Calculated properties

[DFT (PBEsol)] Mg7Li [P-6m2]: conventional cell volume = 175.5 Å³, number of atoms in the cell = 8
[r2SCAN+rVV10] Y2ZrO4F2 [P-3m1]: conventional cell volume = 110.4 Å³, number of formula units Z = 1
[hybrid DFT (HSE06)] ordered Mg0.2Zn0.5Hg0.3S0.6Se0.4 [C2]: conventional cell volume (40 atoms) = 937.4 Å³
[DFT (r2SCAN)] Ti4Pd3Au2 [C2/m]: conventional cell volume (18 atoms) = 286.6 Å³
[DFT (r2SCAN)] K2W4O13 [C2]: conventional cell volume (Z = 2) = 586.7 Å³
[r2SCAN+rVV10] ZnSb2O6 [P-31m]: conventional cell volume = 103.4 Å³, number of atoms in the cell = 9
[r2SCAN+rVV10] Mg2Ga2SeS4 [P3m1]: conventional cell volume = 185.7 Å³, number of formula units Z = 1
[DFT (PBEsol)] TbNi2B2C [I4/mmm]: conventional cell volume (12 atoms) = 126.1 Å³
[DFT (PBEsol)] PbMoS4 [Cmmm]: conventional cell volume (12 atoms) = 279.0 Å³
[hybrid DFT (HSE06)] Zn3BeS4 [I-42m]: conventional cell volume = 294.1 Å³, number of formula units Z = 2
[revPBE] PdAg [P-6m2]: conventional cell volume = 33.93 Å³, number of atoms in the cell = 2, volume per atom = 16.97 Å³
[DFT (r2SCAN)] KSi2N3 [Pbcn]: conventional cell volume (24 atoms) = 268.3 Å³